First-principles data

Within PET-OMAD-S (machine-learned potential), PtRhTa (space group Imm2) is found to have a bulk elastic modulus of 254 GPa.
Within DFT-r2SCAN, TiHf₂Ba₃O₉ (space group P-3m1) (at 300 K) is found to have an ω at 50% κph accumulation of 77 1/cm and an ω at 90% κph accumulation of 251 1/cm.
Within DFT-r2SCAN, SnCoCeH₂ (space group P6₃/mmc) is found to have a N(EF) of 0.74 per eV per atom.
InPt₃Ca₂Ge₄ (space group P-4m2) was studied in DFT-r2SCAN, where its second-order elastic constant C11 equals 134 GPa, its second-order elastic constant C12 equals 72.2 GPa, its second-order elastic constant C13 equals 93.2 GPa, its second-order elastic constant C33 equals 158 GPa, its second-order elastic constant C44 equals 24.9 GPa and its second-order elastic constant C66 equals 18.8 GPa.
Within BEEF-vdW, a (110) slab of Cu₄Pt₂La₃ (space group C2/m) (7.9 Å film) is found to have an electronic density of states near the Fermi level (within about 0.2 eV) of 0.650 states/eV per atom.
Cr₂Zr₂CN₃ (space group Imm2) was studied in SevenNet-l3i5 (machine-learned potential) (remark: without LO-TO splitting), where its highest Γ-point phonon frequency equals 684 1/cm.
NiRbCsCl₄ (space group P2₁/m) was studied in r2SCAN+U+rVV10 shifted to the HSE06 gap, where its energy at which direct absorption first reaches 1 per micrometre equals 4.09 eV, its calculated absorption onset energy minus bandgap equals 0.18 eV, its energy at which direct absorption first reaches 10 per micrometre equals 4.79 eV, its absorption coefficient at 589 nm from direct transitions equals 0.00 per μm and its ideal solar cell efficiency for a 0.5 μm thick absorber with direct absorption only equals 0.0 %.
Within r2SCAN + SOC, n-type conduction in SnAg₂BaSe₄ (space group I222) (remark: The undoped crystal's own electrons and holes change the coefficient by 10 μV/K or more up to 10¹⁸ per cm³ at 600 K and up to 10¹⁹ at 900 K, and the second set's often at heavier doping and lower temperature too. Those values hang on the gap, and on giving electrons and holes the same relaxation time. r2SCAN usually makes a gap too narrow. HSE06 gives these bands a gap of 0.88 eV) is found to have a thermoelectric power at 900 K and a carrier density of 1e+18 cm⁻³ of -73 uV/K, a thermoelectric power at 900 K and a carrier density of 1e+19 cm⁻³ of -296 uV/K, a thermoelectric power at 900 K and a carrier density of 1e+20 cm⁻³ of -185 uV/K and a thermoelectric power at 900 K and a carrier density of 1e+21 cm⁻³ of -88 uV/K.
Within GFN1-xTB (tight binding), zincblende beryllium telluride (+1.6% biaxial strain in the (111) plane) is found to have a mean atomic volume of 22.0 Å3/atom.
Within r2SCAN+U, Cs3Na2UCl9 (space group P-3m1) is found to have an average net Bader charge per Cs atom of 0.89 e, an average net Bader charge per Na atom of 0.88 e, an average net Bader charge per U atom of 2.43 e and an average net Bader charge per Cl atom of -0.76 e.
Within Meep, on r2SCAN+U, PtFeO₂ (space group R-3m) is found to have an ER of the wire-grid polarizer (WGP) at 365 nm of 22.4 dB and a WGP transmittance at 365 nm of 65 %.
Within r2SCAN+rVV10, KInS2 (space group P63/mmc) is found to have an E_f of -1.15 eV per atom.